ordered In0.2Al0.8As (C2, #5) was studied in r2SCAN+rVV10, where its unit-cell volume (40 atoms) equals 946.4 Å³.